Computed values

La2Pt4ZnAs3 [#115]; r2SCAN; occupation n_3d per Zn atom: 10; EF-referenced center of mass of the occupied Zn 3d partial DOS: -7.59 eV; occupation n_4s per As atom: 1.6; EF-referenced center of mass of the occupied As 4s partial DOS: -12.05 eV; occupation n_4p per As atom: 3.6; EF-referenced center of mass of the occupied As 4p partial DOS: -4.52 eV
Y6InSi2Te3 [C2/m]; r2SCAN+rVV10; occupation n_4d per Y atom: 2.0; EF-referenced center of mass of the occupied Y 4d partial DOS: -2.29 eV; occupation n_5s per In atom: 1.3; EF-referenced center of mass of the occupied In 5s partial DOS: -5.31 eV; occupation n_5p per In atom: 2.4; EF-referenced center of mass of the occupied In 5p partial DOS: -1.00 eV
PdGaSn3 [C2/m]; r2SCAN; occupation n_5s per Sn atom: 1.6; EF-referenced center of mass of the occupied Sn 5s partial DOS: -6.84 eV; occupation n_5p per Sn atom: 2.3; EF-referenced center of mass of the occupied Sn 5p partial DOS: -3.41 eV
LaPdPt2 [R-3m]; r2SCAN; occupation n_5d per La atom: 2.0; EF-referenced center of mass of the occupied La 5d partial DOS: -3.28 eV; occupation n_4f per La atom: 0.2; EF-referenced center of mass of the occupied La 4f partial DOS: -2.47 eV; occupation n_4d per Pd atom: 9.3; EF-referenced center of mass of the occupied Pd 4d partial DOS: -2.91 eV
Nd2Tl [#194]; r2SCAN; occupation n_5d per Nd atom: 2.1; EF-referenced center of mass of the occupied Nd 5d partial DOS: -1.15 eV; occupation n_6s per Tl atom: 1.3; EF-referenced center of mass of the occupied Tl 6s partial DOS: -6.56 eV; occupation n_6p per Tl atom: 2.3; EF-referenced center of mass of the occupied Tl 6p partial DOS: -1.30 eV
C34H20F4O2 [#2]; r2SCAN+rVV10; occupation n_2p per F atom: 5.0; centroid of the occupied F 2p PDOS (E_VBM = 0): -7.78 eV
Nb6FeRh [#139]; r2SCAN; occupation n_4d per Nb atom: 4.2; EF-referenced center of mass of the occupied Nb 4d partial DOS: -2.14 eV; occupation n_3d per Fe atom: 6.7; EF-referenced center of mass of the occupied Fe 3d partial DOS: -2.41 eV; occupation n_4d per Rh atom: 8.1; EF-referenced center of mass of the occupied Rh 4d partial DOS: -3.48 eV
SrPbBi2TiNb2O12 [#107]; r2SCAN; occupation n_2p per O atom: 4.9; centroid of the occupied O 2p PDOS (E_VBM = 0): -2.76 eV
CaMg2Au8 [#12]; r2SCAN; occupation n_5d per Au atom: 9.8; EF-referenced center of mass of the occupied Au 5d partial DOS: -4.60 eV
YPd3Al2 [P63/mmc]; r2SCAN; occupation n_4d per Y atom: 1.9; EF-referenced center of mass of the occupied Y 4d partial DOS: -2.58 eV; occupation n_4d per Pd atom: 9.3; EF-referenced center of mass of the occupied Pd 4d partial DOS: -3.76 eV; occupation n_3p per Al atom: 2.2; EF-referenced center of mass of the occupied Al 3p partial DOS: -3.39 eV
ScMgIr [#107]; r2SCAN; occupation n_3d per Sc atom: 2.0; EF-referenced center of mass of the occupied Sc 3d partial DOS: -2.33 eV; occupation n_5d per Ir atom: 8.3; EF-referenced center of mass of the occupied Ir 5d partial DOS: -2.99 eV
MnIrPtAl [I-4m2]; r2SCAN; occupation n_3d per Mn atom: 5.5; EF-referenced center of mass of the occupied Mn 3d partial DOS: -3.24 eV; occupation n_5d per Ir atom: 8.2; EF-referenced center of mass of the occupied Ir 5d partial DOS: -3.11 eV; occupation n_5d per Pt atom: 9.0; EF-referenced center of mass of the occupied Pt 5d partial DOS: -4.20 eV